Sc2O2Te (No. 139) by DFT (r2SCAN) → pressure derivative of the band gap -0.5 meV/GPa, theoretical V(dE_g/dV) 0.05 eV, theoretical direct band gap deformation potential ∂E_g,dir/∂ln V -3.91 eV, bulk modulus −V(∂P/∂V) 95.5 GPa
PaMnH6 (No. 166) by DFT (r2SCAN) → pressure derivative of the band gap 11.4 meV/GPa, theoretical V(dE_g/dV) -1.40 eV, theoretical direct band gap deformation potential ∂E_g,dir/∂ln V -2.35 eV, bulk modulus −V(∂P/∂V) 123 GPa